Calculated properties

Pt5CdSb (P4/mmm) was studied in r2SCAN meta-GGA, where its mean Bader basin volume (Pt) equals 18.5 Å³, its mean Bader basin volume (Cd) equals 13.0 Å³ and its mean Bader basin volume (Sb) equals 16.3 Å³. YIrIn4 (Cmcm) was studied in r2SCAN meta-GGA, where its mean Bader basin volume (Y) equals 17.7 Å³, its mean Bader basin volume (Ir) equals 25.2 Å³ and its mean Bader basin volume (In) equals 23.6 Å³. Within r2SCAN+rVV10, tetragonal AlSrBa2O (P4/mmm, no. 123) is found to have a mean Bader basin volume (Ba) of 30.0 Å³, a mean Bader basin volume (Sr) of 22.1 Å³, a mean Bader basin volume (Al) of 54.6 Å³ and a mean Bader basin volume (O) of 16.6 Å³. Within r2SCAN+rVV10, monoclinic HgCuKBr4 (P21/m, no. 11) is found to have a mean Bader basin volume (K) of 23.3 Å³, a mean Bader basin volume (Cu) of 13.0 Å³, a mean Bader basin volume (Hg) of 22.6 Å³ and a mean Bader basin volume (Br) of 34.9 Å³. CeMn2Ge2 (I4/mmm) was studied in r2SCAN meta-GGA, where its mean Bader basin volume (Ce) equals 21.4 Å³, its mean Bader basin volume (Mn) equals 14.3 Å³ and its mean Bader basin volume (Ge) equals 22.6 Å³. Within r2SCAN meta-GGA, Ba5SrMg4 (P4/mmm) is found to have a mean Bader basin volume (Ba) of 39.2 Å³, a mean Bader basin volume (Sr) of 66.6 Å³ and a mean Bader basin volume (Mg) of 49.4 Å³. Within r2SCAN meta-GGA, monoclinic MnCr3Hf2 (C2/m, no. 12) is found to have a mean Bader basin volume (Hf) of 15.9 Å³, a mean Bader basin volume (Cr) of 15.8 Å³ and a mean Bader basin volume (Mn) of 16.6 Å³. orthorhombic Al11Mg3 (Immm, no. 71) was studied in r2SCAN meta-GGA, where its mean Bader basin volume (Mg) equals 7.0 Å³ and its mean Bader basin volume (Al) equals 21.3 Å³. Within r2SCAN meta-GGA, rhombohedral Ti3AgS6 (R-3, no. 148) is found to have a mean Bader basin volume (Ag) of 18.1 Å³, a mean Bader basin volume (Ti) of 8.9 Å³ and a mean Bader basin volume (S) of 25.2 Å³. Within r2SCAN+U, rhombohedral Np4Na3O12 (R-3, no. 148) is found to have a mean Bader basin volume (Na) of 8.6 Å³, a mean Bader basin volume (Np) of 15.4 Å³ and a mean Bader basin volume (O) of 15.8 Å³. HfZrBi (I4mm) was studied in r2SCAN meta-GGA, where its mean Bader basin volume (Hf) equals 21.3 Å³, its mean Bader basin volume (Zr) equals 19.0 Å³ and its mean Bader basin volume (Bi) equals 29.3 Å³. Within r2SCAN meta-GGA, triclinic Cr12Fe3S20 (P-1, no. 2) is found to have a mean Bader basin volume (Fe) of 10.6 Å³, a mean Bader basin volume (Cr) of 9.7 Å³ and a mean Bader basin volume (S) of 22.2 Å³. monoclinic PuCe2La3N6 (C2/m, no. 12) was studied in r2SCAN meta-GGA, where its mean Bader basin volume (La) equals 20.1 Å³, its mean Bader basin volume (Ce) equals 17.8 Å³, its mean Bader basin volume (Pu) equals 18.2 Å³ and its mean Bader basin volume (N) equals 15.2 Å³. Within r2SCAN meta-GGA, orthorhombic NiHo2Ge6 (Amm2, no. 38) is found to have a mean Bader basin volume (Ho) of 16.2 Å³, a mean Bader basin volume (Ni) of 13.9 Å³ and a mean Bader basin volume (Ge) of 20.5 Å³. Within r2SCAN+U, trigonal NpInCsCl6 (P312, no. 149) is found to have a mean Bader basin volume (Cs) of 40.2 Å³, a mean Bader basin volume (In) of 31.9 Å³, a mean Bader basin volume (Np) of 18.5 Å³ and a mean Bader basin volume (Cl) of 36.0 Å³. rhombohedral TaBa3NaO6 (R-3c, no. 167) was studied in r2SCAN meta-GGA, where its mean Bader basin volume (Na) equals 8.6 Å³, its mean Bader basin volume (Ba) equals 24.2 Å³, its mean Bader basin volume (Ta) equals 9.0 Å³ and its mean Bader basin volume (O) equals 15.4 Å³.